Q: What does PBEsol+DMFT give for Co4CdSi3 (cobalt cadmium silicide) (#146)?
A: The linear specific heat coefficient γ is 28.840 mJ/(mol K²).

Task: estimate the PBEsol+DMFT result for VSiC2 (#160) (on the lattice of MoSiC2).
Answer: linear specific heat coefficient γ 7.952 mJ/(mol K²)

Task: estimate the r2SCAN+rVV10 result for La6AsSe5 (#12).
Answer: convex hull distance ΔE_hull 0.0 meV atom⁻¹, energy of cohesion 5.72 eV per atom, N(E_F) 0.54 per eV per atom, γ_bare 15.2 mJ/(mol K²) and density ρ 6.37 g cm⁻³

Task: estimate the r²SCAN result for Hf3Ti2Sn intermetallic (#65).
Answer: convex hull distance ΔE_hull 50 meV atom⁻¹, energy of cohesion 5.46 eV per atom, N(E_F) 0.54 per eV per atom, γ_bare 7.62 mJ/(mol K²), density ρ 10.13 g cm⁻³ and formation energy with SOC -0.176 eV per atom

Task: estimate the r²SCAN result for SrMg2O3 (Immm).
Answer: C_V,m at 50 K 13.8 J/(mol K), C_V,m at 100 K 42.6 J/(mol K), C_V,m at 200 K 91.8 J/(mol K), C_V,m at 298 K 117.0 J/(mol K), C_V,m at 600 K 139.8 J/(mol K) and C_V,m at 1000 K 145.8 J/(mol K)

Task: estimate the PBEsol+DMFT result for VCrGaC (vanadium chromium gallium carbide) (#164).
Answer: linear specific heat coefficient γ 6.348 mJ/(mol K²)

Task: estimate the r²SCAN result for Sc6Ag5 (Immm).
Answer: convex hull distance ΔE_hull 85 meV atom⁻¹, energy of cohesion 3.66 eV per atom, N(E_F) 0.76 per eV per atom, γ_bare 19.6 mJ/(mol K²) and density ρ 5.81 g cm⁻³

Q: What does r²SCAN give for Sc2Pt2InGa3 (Cm)?
A: The convex hull distance ΔE_hull is 27 meV atom⁻¹, the energy of cohesion is 4.68 eV per atom, the N(E_F) is 0.35 per eV per atom, the γ_bare is 6.64 mJ/(mol K²), the density ρ is 9.38 g cm⁻³ and the formation energy with SOC is -0.886 eV per atom.